First-principles data

Calculations on rock-salt ZrN (space group #225) with WC yield a conventional cell volume (8 atoms) of 95.33 Å³. Calculations on Ir with DFT-PBEsol yield a conventional cell volume (4 atoms) of 56.15 Å³. With r2SCAN+rVV10, we obtain for monoclinic InGaO3 (space group #12) a conventional cell volume (20 atoms) of 244.4 Å³ and a volume per atom of 12.22 Å³. Calculations on V4WO13 (space group #25) with DFT-r2SCAN yield a conventional cell volume of 232.2 Å³, a number of formula units Z of 1 and a volume per atom of 12.90 Å³. With PET-OMAD-S (machine-learned potential), we obtain for La4Pt4MgIn (space group P4/m) a conventional cell volume of 241.2 Å³ and a number of atoms in the cell of 10. With SCAN+rVV10, we obtain for Nb4Au3 (space group #191) a conventional cell volume (Z = 1) of 121.1 Å³. Calculations on Cu2Te (space group P-3m1) with DFT (LDA) yield a conventional cell volume of 104.8 Å³, a number of atoms in the cell of 6 and a volume per atom of 17.46 Å³. With r2SCAN+rVV10, we obtain for KNdO2 (space group #194) a conventional cell volume (Z = 2) of 140.3 Å³. With MACE-MPA-0+D3(BJ) (machine-learned potential), we obtain for LiCuIn2Se4 (space group #82) a conventional cell volume (16 atoms) of 396.3 Å³. With SG4, we obtain for Ta2Co3Cu (space group #166) a conventional cell volume (hexagonal axes, 18 atoms) of 224.5 Å³. Calculations on YTiIr2Al (space group #119) with BEEF-vdW yield a conventional cell volume of 187.3 Å³ and a number of atoms in the cell of 10. With r2SCAN0, we obtain for BaVO3Br (space group Pnma) a conventional cell volume (24 atoms) of 566.9 Å³.